DFT results

Calculations on the Si self-interstitial in coesite (silicon dioxide) (in the growth regime where the defect forms most readily) with r2SCAN with HSE06 band edges yield a defect formation energy at the valence band maximum (q = -2) of 19.18 eV.
Calculations on the (110) surface of Ba2Ca3Mg2 (Cmmm) (ending in Ca over Ba) with r2SCAN meta-GGA yield an out-of-plane displacement of outer calcium atoms (positive away from the slab centre) of -0.22 Å.
Calculations on rhombohedral Na8PbO6 (R-3) with r2SCAN meta-GGA yield an electron effective mass of 0.39 m_e.
Calculations on monoclinic LaP7 (P2_1/c) with r2SCAN meta-GGA yield a bulk modulus B0 of 60 GPa.
With HSE06 hybrid DFT, we obtain for Cl on O's site in zircon-type ScAsO4 (I41/amd) a charge-state transition level (+/-) referenced to the VBM of 3.54 eV and a charge-state transition level (+/-) under the CBM of 2.46 eV.
Calculations on rhombohedral Sb2SeS2 (R-3m) with r2SCAN+rVV10 yield a bulk-to-shear modulus ratio of 1.67, a compressional wave velocity of 3.57 km/s, a shear-wave speed cs of 2.06 km/s, an average sound velocity of 2.29 km/s, a Debye temperature of 232 K and a κL,min of 0.50 W/(m K).
Calculations on electron transport in 4H-tin(IV) selenide (P6_3mc) with r2SCAN with spin–orbit coupling (remark: The undoped crystal's own electrons and holes change the coefficient by 10 μV/K or more up to 10¹⁸ per cm³ at 600 K and up to 10¹⁹ at 900 K, and the second set's often at heavier doping and lower temperature too. Those values hang on the gap, and on giving electrons and holes the same relaxation time. r2SCAN usually makes a gap too narrow. HSE06 gives these bands a gap of 1.03 eV) yield a thermoelectric power at 600 K and a carrier density of 1e+18 cm⁻³ of -532 uV/K, a thermoelectric power at 600 K and a carrier density of 1e+19 cm⁻³ of -348 uV/K, a thermoelectric power at 600 K and a carrier density of 1e+20 cm⁻³ of -166 uV/K and a thermoelectric power at 600 K and a carrier density of 1e+21 cm⁻³ of -57 uV/K.
With DFT (PBEsol), we obtain for cubic Ta3V3C (Fd-3m) an atomic volume of 14 Å3/atom.
With r2SCAN meta-GGA, we obtain for Pt substituting for Mg in MgO (Fm-3m) (1 in 27) a unit-cell edge length a of 4.226 Å, an average of the 6 shortest interatomic distances from the doping site of 2.238 Å and a volumetric strain based on volume per atom of 1.549 %.
Calculations on a (100) film of Hf2Te (about 8 Å thick, with Ti for the outermost Hf) with HISS yield a computed electronic band gap of 0.0 eV.
Calculations on PNS2Cl6 (Immm) with G0W0+BSE yield an EB of the lowest-lying direct exciton of 1.856 eV, a first bright exciton energy EX of 3.871 eV and a n(589 nm) with excitonic effects of 1.915.
With PBEsol+DMFT, we obtain for rhombohedral CoAg (R-3m) (8 GPa) a largest paramagnetic-state d-shell local moment at long times of 1.316 μB, a max. d-shell μ_inst of 1.755 μB and a mass enhancement m*/m of 4.384.
Calculations on tetragonal Ta2Co2InSb (I-42d) with r2SCAN meta-GGA yield a mh* (ab plane) of 0.51 m_e and a hole effective mass along the c axis of 2.3 m_e.
With r2SCAN meta-GGA, we obtain for hexagonal DyCuSi (P6_3/mmc) a shear modulus G of 62.7 GPa, a modulus of elasticity of 156 GPa, a transverse contraction ratio of 0.25, a crystal density of 7.64 g/cc, a K of 98.9 GPa and a Ranganathan–Ostoja-Starzewski anisotropy index of 0.68.
With r2SCAN meta-GGA, we obtain for K3SrF5 (P4/nmm) a crystal density of 3.03 g/cc, an energy relative to competing phases of 31 meV/atom and an E_coh of 4.31 eV atom⁻¹.
With r2SCAN meta-GGA, we obtain for a random mixed crystal of (YxGd1−x)2O3 (x = 0.625) (Ia-3) an atomic volume of 15 Å3/atom.
Calculations on tetragonal Ti4VSn2Si (I4/mcm) with r2SCAN+rVV10 yield a magnetic moment of 0.0 μ_B/atom.
With r2SCAN+U+rVV10, we obtain for monoclinic MnW2Cl10 (C2/c) a computed direct band gap of 0.76 eV and a computed Eg^SOC of 0.70 eV.
Calculations on a substitutional Au impurity at the Zr site in monoclinic zirconium dioxide with HSE06 hybrid DFT yield a FWHM at 300 K of the luminescence from hole capture by a centre of charge -2 of 0.73 eV.
Calculations on P42/mnm RuO2(100) on Pnma CaSnO3(100) with r2SCAN+rVV10 (remark: this method failed a lab check: work of separation) yield a W_sep of 2.46 J m⁻².
Calculations on the (010) surface of CdZnS2 (Pmc21) (6.9 Å film) with HSE06 hybrid DFT yield an average nearest-neighbor distance of 2.375 Å, a film thickness measured between the outermost atomic centers of 4.878 Å and a shortest interatomic distance of 2.338 Å.
With r2SCAN+rVV10, we obtain for cubic GaSb (110) on tetragonal CdZnTe2 (112) [zincblende (110)] a W_sep of 1.00 J m⁻², a minimum film–substrate interatomic distance of 2.63 Å and an interfacial dipole shift of -0.04 eV.
With r2SCAN meta-GGA, we obtain for hexagonal MgCuSn (P-62m) a DOS at EF of 0.28 per eV per atom.
Calculations on monoclinic Hf2ZrO (Cc) ((001)-plane biaxial strain: -0.5%) with r2SCAN+D3(BJ) yield a density of states within about 0.2 eV of the Fermi energy of 0.299 states/eV per atom, a total energy per atom referenced to zero strain of 0.794 meV/atom and a direction-averaged in-plane stress σip (positive for tension) of -1.499 GPa.
With HSE06 hybrid DFT, we obtain for a (1 0 1)-oriented surface of tetragonal Al2GeS (I-42d) (terminated by a half layer of Al over S, Al and Ge, from the bulk band edges) a VBM depth below vacuum of 5.2 eV.
Calculations on tetragonal CrNiIr6 (P4/mmm) with r2SCAN meta-GGA yield an interband part of Im ε(ω) at a photon energy of 0.5 eV of 124, an interband part of Im ε(ω) at a photon energy of 0.75 eV of 86, an interband part of Im ε(ω) at a photon energy of 1 eV of 56, an interband part of Im ε(ω) at a photon energy of 1.25 eV of 49, an interband part of Im ε(ω) at a photon energy of 1.5 eV of 46 and an interband part of Im ε(ω) at a photon energy of 2 eV of 38.
With rVV10, we obtain for trigonal Mo2CrS2Se4 (P3m1) (remark: not the ground state; doubtful) a heat of formation of -0.6 eV atom⁻¹.
With r2SCAN with HSE06 band edges, we obtain for Ni on Cu's site in BaCuSeF (P4/nmm) a no-phonon line energy for hole trapping by the defect in charge state -1 of 1.51 eV, a dFC (hole capture, initial charge state -1) of 0.34 eV, a mean phonon energy ħω for hole capture at q = -1 of 16 meV, a lower bound on the electron–phonon coupling strength (Huang–Rhys S) for hole capture at defect charge -1 of 21.3, a classical energy barrier for hole capture by multiphonon emission at charge -1 of 1.00 eV and a PL peak position for radiative hole capture by the -1 charge state of 1.17 eV.
With r2SCAN meta-GGA, we obtain for a (0 1 2)-oriented surface of orthorhombic LuTcN3 (Pnma) (remark: perhaps lowered by a distortion) a surface formation energy of 1.0 J m⁻².
Calculations on rhombohedral K2RbYI6 (R3) with DFT (PBEsol) yield an atomic volume of 48 Å3/atom.
Calculations on tetragonal LiNd2Si2 (P4/mbm) with r2SCAN meta-GGA yield a heat of formation of -0.7 eV atom⁻¹.
With r2SCAN meta-GGA, we obtain for rhombohedral CaMgPt2O6 (R3) a crystal density of 8.093 g/cc, an average nearest-neighbor distance of 2.049 Å, a unit-cell edge length a of 5.367 Å, a lattice constant c of 13.59 Å and an avg. NN distance at the Ca site (6 neighbors) of 2.312 Å.